First-principles data

Task: estimate the PBEsol+DMFT result for tetragonal Cr2CoB2 (P4/mbm).
Answer: electronic specific-heat coefficient γ 25.270 mJ/(mol K²)

Task: estimate the PBEsol+DMFT result for a (110)-oriented surface of tetragonal LaCoPdSb2 (P4/nmm) (film thickness 4.5 Å).
Answer: electronic specific-heat coefficient γ 12.585 mJ/(mol K²)

Q: What does PBEsol+DMFT give for monoclinic CaTa2NbO8 (Cm)?
A: The electronic specific-heat coefficient γ is 29.78 mJ/(mol K²).

Q: What does PBEsol+DMFT give for trigonal Co2Pt (P-3m1)?
A: The electronic specific-heat coefficient γ is 48.42 mJ/(mol K²).

Task: estimate the PBEsol+DMFT result for orthorhombic Ru2ZrN (Cmmm).
Answer: electronic specific-heat coefficient γ 7.076 mJ/(mol K²)

Task: estimate the PBEsol+DMFT result for tetragonal Gd3Co2Zn (P4/mmm) (in the unit cell of Lu3Co2Zn).
Answer: electronic specific-heat coefficient γ 13.776 mJ/(mol K²)

Q: What does PBEsol+DMFT give for tetragonal Hf4Pd (I4/mmm)?
A: The electronic specific-heat coefficient γ is 11.280 mJ/(mol K²).

Q: What does PBEsol+DMFT give for tetragonal TaPd (P4/mmm)?
A: The electronic specific-heat coefficient γ is 3.522 mJ/(mol K²).